When orthorhombic CsAuCdTe2 in Cmme, orthorhombic is calculated with optB88-vdW, the volume of the conventional unit cell is 751.9 Å³ and the number of formula units Z is 4.
We ran EAM (force field) on gamma-TiCu in P4/nmm and found that its volume of the conventional unit cell is 59.40 Å³, its number of atoms in the cell is 4 and its volume per atom is 14.85 Å³.
When rhombohedral Sc2C in R-3m, rhombohedral is calculated with r2SCAN meta-GGA, the volume of the conventional unit cell (hexagonal axes) is 159.7 Å³, the number of formula units Z is 3 and the volume per atom is 17.74 Å³.
We ran r2SCAN+rVV10 on monoclinic Y2In3NpTe6 in C2/m, monoclinic and found that its volume of the conventional unit cell (24 atoms) is 811.4 Å³.
We ran r2SCAN meta-GGA on triclinic VReO6 in P1, triclinic and found that its volume of the conventional unit cell (Z = 1) is 99.04 Å³ and its volume per atom is 12.38 Å³.
We ran r2SCAN meta-GGA on monoclinic Gd2Zn2O5 in C2/m, monoclinic and found that its volume of the conventional unit cell (72 atoms) is 937.4 Å³.
When cubic Mn4N in Pm-3m, cubic is calculated with DFT (PBEsol) (remark: doubtful), the volume of the conventional unit cell (5 atoms) is 50.21 Å³.
When SbSBr in Pnma is calculated with BLYP (remark: it relaxed far from the starting structure), the volume of the conventional unit cell (Z = 4) is 509.3 Å³ and the volume per atom is 42.44 Å³.
When tetragonal Sr2SnTiO6 in P4/mmm, tetragonal is calculated with rigid-ion Morse (force field), the volume of the conventional unit cell is 127.8 Å³ and the number of formula units Z is 1.
We ran SevenNet-l3i5 (machine-learned potential) on monoclinic TiTaGeSi3 in C2, monoclinic and found that its volume of the conventional unit cell is 178.6 Å³, its number of formula units Z is 2 and its volume per atom is 14.88 Å³.
When orthorhombic Cd5MgS4Se2 in Pmm2, orthorhombic is calculated with PET-OMAD-S (machine-learned potential), the volume of the conventional unit cell (Z = 1) is 305.4 Å³.
We ran DFT (PBEsol) on rhombohedral Li2TaNbS6 in R3, rhombohedral and found that its volume of the conventional unit cell (hexagonal axes) is 570.5 Å³ and its number of atoms in the cell is 30.
When VSn4Se10 in C2/m is calculated with r2SCAN+D3(BJ), the volume of the conventional unit cell is 758.5 Å³ and the number of formula units Z is 2.
We ran DFT (PBE) on orthorhombic Ni2PI in Pmn21, orthorhombic and found that its volume of the conventional unit cell is 149.2 Å³, its number of atoms in the cell is 8 and its volume per atom is 18.65 Å³.
We ran r2SCAN+rVV10 on orthorhombic BaSeF in Cmce, orthorhombic and found that its volume of the conventional unit cell (24 atoms) is 604.1 Å³ and its volume per atom is 25.17 Å³.
We ran SevenNet-0 (machine-learned potential) on ZrNb3N4 in P-6m2 and found that its volume of the conventional unit cell (Z = 1) is 89.68 Å³ and its volume per atom is 11.21 Å³.